DFT results

[PBEsol] HfMoSi (space group Fmmm): volume = 15.9 Å3/atom
[r2SCAN] orthorhombic AlPO4 (space group Pnma): calculated density = 1.92 g/cm3, energy relative to competing phases = 19 meV/atom, E_coh = 5.90 eV atom⁻¹; vs lab value: AlPO4 (phase not stated): density 2.56 g/cm³ (296 K)